Crystal, Space group, Functional, Result
MgGa2Se4, I-4, r2SCAN+rVV10, unit cell volume (Z = 2) 351.1 Å³; volume per atom 25.08 Å³
Al2 Mn1 O6 Sn1, "R3, #146", MACE-MPA-0 (machine-learned potential), unit cell volume (hexagonal axes) 314.5 Å³; number of atoms in the cell 30
La2AgZn4Si3, P-4m2, DFT-r2SCAN, unit cell volume (Z = 1) 189.8 Å³; volume per atom 18.98 Å³
orthorhombic Sc2Mo3O12, -, DFT-r2SCAN, unit cell volume 1235 Å³; number of atoms in the cell 68
K3Y2CrSe6, C2/m, r2SCAN+rVV10, unit cell volume 643.9 Å³; number of atoms in the cell 24
Ba1 Ge2 Tc2, "I4/mmm, #139", DFT-r2SCAN, unit cell volume 219.7 Å³; number of atoms in the cell 10
Ba1 Gd1, "Pm-3m, #221", DFT (LDA), unit cell volume (Z = 1) 77.24 Å³
ordered Zr0.5Ti1.5C, "Pm, #6", HSEsol, unit cell volume 82.51 Å³; number of atoms in the cell 6
InAl2AsSb2, P3m1, DFT-PBEsol, unit cell volume 172.4 Å³; number of formula units Z 1; volume per atom 28.73 Å³
Ge1 La1 Sn1, "I-4m2, #119", MACE-MPA-0 (machine-learned potential), unit cell volume 330.7 Å³; number of formula units Z 4
fcc Al, -, EAM (force field), unit cell volume (4 atoms) 66.44 Å³
Al2 B5 N8 Sc1, "Cm, #8", DFT-PBEsol, unit cell volume (32 atoms) 251.4 Å³